First-principles data

crystal & space group & theory & result \\
\hline
SrAu2In5 & Immm & r2SCAN & elastic constant (C44) 22.2 GPa; elastic constant (C55) 13.7 GPa; elastic constant (C66) 25.2 GPa \\
Zr6ZnN & P-1 & r2SCAN & elastic constant (C45) -1.4 GPa; elastic constant (C46) 4.4 GPa; elastic constant (C56) -12.8 GPa \\
alluaudite-like Na3In2(PO4)3 & - & r2SCAN & elastic constant (C46) 3.0 GPa \\
Pd3Te4 & C2/m & r2SCAN & elastic constant (C46) 2.2 GPa \\
Ba2AuO3 & Cmcm & r2SCAN & elastic constant (C11) 208 GPa; elastic constant (C12) 62.6 GPa; elastic constant (C13) 57.4 GPa; elastic constant (C22) 97.9 GPa; elastic constant (C23) 50.7 GPa; elastic constant (C33) 97.4 GPa \\
MnCo & Cmmm & r2SCAN & elastic constant (C44) 35.1 GPa; elastic constant (C55) 144 GPa; elastic constant (C66) 133 GPa \\
Ba4Fe3Se10 & P21/c & r²SCAN+rVV10 & elastic constant (C44) 24.6 GPa; elastic constant (C55) 24.0 GPa; elastic constant (C66) 35.8 GPa; elastic constant (C15) 1.9 GPa; elastic constant (C25) 0.6 GPa; elastic constant (C35) -1.0 GPa \\
NiCr5S8 & P2/m & r2SCAN & elastic constant (C11) 156 GPa; elastic constant (C12) 49.9 GPa; elastic constant (C13) 46.6 GPa; elastic constant (C22) 172 GPa; elastic constant (C23) 46.3 GPa; elastic constant (C33) 133 GPa \\
Hf2CrPt & P4/mmm & r2SCAN & elastic constant (C11) 238 GPa; elastic constant (C12) 138 GPa; elastic constant (C13) 113 GPa; elastic constant (C33) 265 GPa; elastic constant (C44) 71.7 GPa; elastic constant (C66) 68.6 GPa \\
Ba3Sc2Cr2As2O5 & I4/mmm & r2SCAN & elastic constant (C11) 145 GPa; elastic constant (C12) 75.1 GPa; elastic constant (C13) 62.6 GPa; elastic constant (C33) 98.4 GPa; elastic constant (C44) 56.3 GPa; elastic constant (C66) 71.5 GPa \\
BaTa2Nb2O6 & P4/mmm & r2SCAN & elastic constant (C11) 490 GPa; elastic constant (C12) 106 GPa; elastic constant (C13) 115 GPa; elastic constant (C33) 331 GPa; elastic constant (C44) 109 GPa; elastic constant (C66) 128 GPa \\
AlPO4 (aluminium orthophosphate) & P21 & r2SCAN & elastic constant (C46) -1.2 GPa \\
La3Pt2AgIn3 & P-62m & r2SCAN & elastic constant (C11) 119 GPa; elastic constant (C12) 50.5 GPa; elastic constant (C13) 75.4 GPa; elastic constant (C33) 114 GPa; elastic constant (C44) 46.4 GPa \\
TaRh2Pd & P4/mmm & r2SCAN & elastic constant (C11) 390 GPa; elastic constant (C12) 197 GPa; elastic constant (C13) 208 GPa; elastic constant (C33) 393 GPa; elastic constant (C44) 162 GPa; elastic constant (C66) 153 GPa \\
CaLa2Rh4Sn3 & P-4m2 & r2SCAN & elastic constant (C11) 118 GPa; elastic constant (C12) 93.4 GPa; elastic constant (C13) 87.6 GPa; elastic constant (C33) 137 GPa; elastic constant (C44) 0.5 GPa; elastic constant (C66) 44.0 GPa \\
Sc2PdGa8 & P4/mmm & r2SCAN & elastic constant (C11) 155 GPa; elastic constant (C12) 38.8 GPa; elastic constant (C13) 67.4 GPa; elastic constant (C33) 154 GPa; elastic constant (C44) 39.1 GPa; elastic constant (C66) 24.6 GPa \\